DFT results

Nb2TaN3 in No. 12 / PET-MAD-S 1.6 (machine-learned potential) / unit cell volume: 258.1 Å³ / number of atoms in the cell: 24
ZnTlInSnP4 in No. 82 / HSE06 hybrid DFT / volume of the conventional unit cell (16 atoms): 393.2 Å³